Crystal & Symmetry & System & Functional & Remark & Result & experiment \\
\hline
Mo (molybdenum) & - & strained +2.25% in shear between [110] and [001] & r²SCAN & - & λ 0.421; electronic MFP λe (T = 300 K) 13.20 nm & Mo (bcc, Im-3m): electron–phonon coupling constant 0.41 (by McMillan's formula, Coulomb pseudopotential taken as 0.13) \\
TaNBr & Pmmn & - & r2SCAN+rVV10 & - & formation enthalpy -1.18 eV atom⁻¹ & - \\
HfSeS & R-3m & - & r²SCAN & - & mass density 6.25 g cm⁻³; energy above the lowest-energy combination of other phases 5 meV per atom; E_coh 5.62 eV atom⁻¹ & - \\
CaAu & Cmcm & - & GGA-PBEsol & - & Allen–Dynes logarithmic average frequency 9.0 meV; electron–phonon coupling constant times mean square phonon energy 51 meV² & - \\
DyAl(BO3)2 & C2 & - & r2SCAN+rVV10 & 4f moments left out & magnetization M 0.00 Bohr magnetons per atom & - \\
AuAlS2 & P3221 & - & r2SCAN+rVV10 & - & mass density 5.83 g cm⁻³; energy above the lowest-energy combination of other phases 82 meV per atom; E_coh 4.19 eV atom⁻¹ & - \\
Tl3MoH5TeO9 & P1 & - & r2SCAN+rVV10 & - & formation enthalpy -1.26 eV atom⁻¹ & - \\
LiDyS2 & R-3m & - & r2SCAN+rVV10 & - & mass density 4.80 g cm⁻³; energy above the lowest-energy combination of other phases 30 meV per atom & - \\